{"compound": "Sn4ZnCu3Ca2", "space_group": "P-4m2", "method": "r²SCAN", "energy above hull [meV/atom]": 36, "cohesive energy [eV/atom]": 3.36, "states at Fermi level [per eV per atom]": 0.32, "unenhanced Sommerfeld coefficient [mJ/(mol K²)]": 7.6, "density [g/cm³]": 6.30, "formation energy with spin-orbit coupling [eV/atom]": -0.323}
{"compound": "GaAu2Cu3", "space_group": "Cmmm", "method": "r²SCAN", "energy above hull [meV/atom]": 35, "cohesive energy [eV/atom]": 3.63, "states at Fermi level [per eV per atom]": 0.29, "unenhanced Sommerfeld coefficient [mJ/(mol K²)]": 4.08, "density [g/cm³]": 12.85, "formation energy with spin-orbit coupling [eV/atom]": -0.074}
{"compound": "V2Cr2C3", "space_group": "C2/m", "method": "r²SCAN", "energy above hull [meV/atom]": 37, "cohesive energy [eV/atom]": 5.91, "states at Fermi level [per eV per atom]": 0.64, "unenhanced Sommerfeld coefficient [mJ/(mol K²)]": 10.50, "density [g/cm³]": 5.84}
{"compound": "InAu", "space_group": "P6_3/mmc", "method": "r²SCAN", "energy above hull [meV/atom]": 0.0, "cohesive energy [eV/atom]": 3.19, "states at Fermi level [per eV per atom]": 0.41, "unenhanced Sommerfeld coefficient [mJ/(mol K²)]": 1.92, "density [g/cm³]": 11.59, "formation energy with spin-orbit coupling [eV/atom]": -0.292, "measured": "InAu (phase not stated): formation enthalpy = -0.234 eV/atom (298.15 K)"}
{"compound": "PdSe2S2", "space_group": "P-1", "method": "r²SCAN", "energy above hull [meV/atom]": 94, "cohesive energy [eV/atom]": 3.13, "states at Fermi level [per eV per atom]": 0.45, "unenhanced Sommerfeld coefficient [mJ/(mol K²)]": 5.30, "density [g/cm³]": 5.16}
{"compound": "Ga2WHf2", "space_group": "P4/mbm", "method": "r²SCAN", "energy above hull [meV/atom]": 84, "cohesive energy [eV/atom]": 5.67, "states at Fermi level [per eV per atom]": 0.48, "unenhanced Sommerfeld coefficient [mJ/(mol K²)]": 5.65, "density [g/cm³]": 12.95, "formation energy with spin-orbit coupling [eV/atom]": -0.398}
{"compound": "RuNb3B7", "space_group": "Cmcm", "method": "r²SCAN", "energy above hull [meV/atom]": 69, "cohesive energy [eV/atom]": 6.88, "states at Fermi level [per eV per atom]": 0.24, "unenhanced Sommerfeld coefficient [mJ/(mol K²)]": 6.4, "density [g/cm³]": 7.25}
{"compound": "Bi2RhBa", "space_group": "Cmcm", "method": "r²SCAN+rVV10", "energy above hull [meV/atom]": 0.0, "cohesive energy [eV/atom]": 3.96, "states at Fermi level [per eV per atom]": 0.46, "unenhanced Sommerfeld coefficient [mJ/(mol K²)]": 4.36, "density [g/cm³]": 9.25, "formation energy with spin-orbit coupling [eV/atom]": -0.649}
{"compound": "TiMn2Se4", "space_group": "Cm", "method": "r²SCAN", "energy above hull [meV/atom]": 47, "cohesive energy [eV/atom]": 4.08, "states at Fermi level [per eV per atom]": 0.10, "unenhanced Sommerfeld coefficient [mJ/(mol K²)]": 1.68, "density [g/cm³]": 5.33}
{"compound": "Al6NiY2Si4", "space_group": "R-3m", "method": "r²SCAN", "energy above hull [meV/atom]": 0.0, "cohesive energy [eV/atom]": 4.55, "states at Fermi level [per eV per atom]": 0.21, "unenhanced Sommerfeld coefficient [mJ/(mol K²)]": 6.5, "density [g/cm³]": 3.46}
{"compound": "ZnAgLi2F8", "space_group": "Cmmm", "method": "r²SCAN", "energy above hull [meV/atom]": 28, "cohesive energy [eV/atom]": 3.31, "states at Fermi level [per eV per atom]": 0.28, "unenhanced Sommerfeld coefficient [mJ/(mol K²)]": 7.9, "density [g/cm³]": 4.21}
{"compound": "ZnRhTb", "space_group": "Pnma", "method": "r²SCAN", "energy above hull [meV/atom]": 0.0, "states at Fermi level [per eV per atom]": 0.44, "unenhanced Sommerfeld coefficient [mJ/(mol K²)]": 3.12, "density [g/cm³]": 9.72}
{"compound": "Rh5HfY4", "space_group": "P4/mmm", "method": "r²SCAN", "energy above hull [meV/atom]": 6, "cohesive energy [eV/atom]": 5.89, "states at Fermi level [per eV per atom]": 0.50, "unenhanced Sommerfeld coefficient [mJ/(mol K²)]": 11.8, "density [g/cm³]": 8.98, "formation energy with spin-orbit coupling [eV/atom]": -0.882}
{"compound": "Mg3Au2Zn7", "space_group": "R-3m", "method": "r²SCAN", "energy above hull [meV/atom]": 38, "cohesive energy [eV/atom]": 2.07, "states at Fermi level [per eV per atom]": 0.20, "unenhanced Sommerfeld coefficient [mJ/(mol K²)]": 5.8, "density [g/cm³]": 7.78, "formation energy with spin-orbit coupling [eV/atom]": -0.225}
{"compound": "Zn2Ag4Ba3", "space_group": "C2/m", "method": "r²SCAN", "energy above hull [meV/atom]": 15, "cohesive energy [eV/atom]": 2.54, "states at Fermi level [per eV per atom]": 0.67, "unenhanced Sommerfeld coefficient [mJ/(mol K²)]": 14.31, "density [g/cm³]": 6.14}
{"compound": "Re3Nd2B6", "space_group": "C2/c", "method": "r²SCAN", "remark": "4f levels left out", "energy above hull [meV/atom]": 0.0, "states at Fermi level [per eV per atom]": 0.39, "unenhanced Sommerfeld coefficient [mJ/(mol K²)]": 10.0, "density [g/cm³]": 11.06, "formation energy with spin-orbit coupling [eV/atom]": -0.487}
{"compound": "ordered Ta0.25Nb0.75C", "space_group": "Cmmm", "method": "r²SCAN", "energy above hull [meV/atom]": 12, "cohesive energy [eV/atom]": 7.87, "states at Fermi level [per eV per atom]": 0.33, "unenhanced Sommerfeld coefficient [mJ/(mol K²)]": 1.56, "density [g/cm³]": 9.39, "formation energy with spin-orbit coupling [eV/atom]": -0.650}
{"compound": "Ir2RuCoLa8", "space_group": "P2/m", "method": "r²SCAN", "energy above hull [meV/atom]": 47, "cohesive energy [eV/atom]": 5.13, "states at Fermi level [per eV per atom]": 0.73, "unenhanced Sommerfeld coefficient [mJ/(mol K²)]": 20.8, "density [g/cm³]": 7.07, "formation energy with spin-orbit coupling [eV/atom]": -0.387}
{"compound": "HfMn2Ga5", "space_group": "I4/mmm", "method": "r²SCAN", "energy above hull [meV/atom]": 7, "cohesive energy [eV/atom]": 3.69, "states at Fermi level [per eV per atom]": 0.32, "unenhanced Sommerfeld coefficient [mJ/(mol K²)]": 6.08, "density [g/cm³]": 8.66, "formation energy with spin-orbit coupling [eV/atom]": -0.316}
{"compound": "Pd6RhMg5", "space_group": "Immm", "method": "r²SCAN", "energy above hull [meV/atom]": 51, "cohesive energy [eV/atom]": 3.80, "states at Fermi level [per eV per atom]": 0.37, "unenhanced Sommerfeld coefficient [mJ/(mol K²)]": 10.6, "density [g/cm³]": 7.76}
{"compound": "InZr3N", "space_group": "C2/m", "method": "r²SCAN", "energy above hull [meV/atom]": 66, "cohesive energy [eV/atom]": 5.85, "states at Fermi level [per eV per atom]": 0.38, "unenhanced Sommerfeld coefficient [mJ/(mol K²)]": 4.50, "density [g/cm³]": 7.16}
{"compound": "CrCuCsTe2Se", "space_group": "P2_1/m", "method": "r²SCAN+rVV10", "energy above hull [meV/atom]": 36, "cohesive energy [eV/atom]": 3.41, "states at Fermi level [per eV per atom]": 0.26, "unenhanced Sommerfeld coefficient [mJ/(mol K²)]": 3.72, "density [g/cm³]": 5.60, "formation energy with spin-orbit coupling [eV/atom]": -0.682}
{"compound": "Po2Se3", "space_group": "C2/m", "method": "r²SCAN+rVV10", "energy above hull [meV/atom]": 19, "cohesive energy [eV/atom]": 2.65, "states at Fermi level [per eV per atom]": 0.30, "unenhanced Sommerfeld coefficient [mJ/(mol K²)]": 3.50, "density [g/cm³]": 7.58, "formation energy with spin-orbit coupling [eV/atom]": -0.013}
{"compound": "NiBa2O4", "space_group": "I4/mmm", "method": "r²SCAN+U", "energy above hull [meV/atom]": 64, "states at Fermi level [per eV per atom]": 0.48, "unenhanced Sommerfeld coefficient [mJ/(mol K²)]": 7.91, "density [g/cm³]": 6.38}